Simulation summary

GeBi2Se4 (I-4m2, tetragonal) was studied in DFT (r2SCAN), where its cell volume equals 387.3 Å³ and its number of atoms in the cell equals 14.

Within GAM, Cs4Tl4Te4SeS (P-1, triclinic) is found to have a cell volume V of 666.5 Å³ and a number of atoms in the cell of 14.

TlSbSe2 (P-1) was studied in r²SCAN+rVV10, where its cell volume V equals 920.0 Å³, its number of formula units Z equals 8 and its volume per atom equals 28.75 Å³.

Within r²SCAN+rVV10, Th2InTe (Cmcm) is found to have a conventional cell volume (Z = 4) of 489.4 Å³ and a volume per atom of 30.59 Å³.

α-cristobalite SiO2 was studied in WC, where its unit cell volume (12 atoms) equals 178.7 Å³.

Within DFT (PBEsol), NaCl-type PuAs is found to have a unit-cell volume (8 atoms) of 189.5 Å³.

HfBrCl2 (Amm2, orthorhombic) was studied in r²SCAN+rVV10, where its unit cell volume (16 atoms) equals 438.1 Å³.

BaMg3In (I4mm, tetragonal) was studied in DFT (r2SCAN), where its unit-cell volume equals 309.9 Å³ and its number of formula units Z equals 2.

Within DFT (PBEsol), Mo2Si3C5 (R3m, rhombohedral) is found to have a unit cell volume (hexagonal axes) of 335.3 Å³ and a number of atoms in the cell of 30.

Within DFT (PBEsol), ordered Sn0.25Ge0.75Te (R-3m, rhombohedral) is found to have a unit cell volume (hexagonal axes) of 648.3 Å³ and a number of atoms in the cell of 24.

Zn2SeTe (P-4m2, tetragonal) was studied in Stillinger-Weber (force field), where its unit cell volume equals 102.6 Å³, its number of formula units Z equals 1 and its volume per atom equals 25.64 Å³.

Within hybrid DFT (HSE06), Cd4SeSPo2 (Ama2, orthorhombic) is found to have a unit cell volume of 1037 Å³ and a number of atoms in the cell of 32.

Within SevenNet-l3i5 (machine-learned potential), Mg3TeSe2 (Immm, orthorhombic) is found to have a unit cell volume (12 atoms) of 273.2 Å³.

MgIn2SeSTe2 (Pc, monoclinic) was studied in hybrid DFT (HSE06), where its unit cell volume equals 445.9 Å³ and its number of atoms in the cell equals 14.

Within LAK, ZrOSe (P4/nmm, tetragonal) is found to have a unit cell volume of 93.23 Å³ and a number of formula units Z of 2.

Within r²SCAN+U, Nb2VO5 (C2/c) is found to have a cell volume (32 atoms) of 375.0 Å³.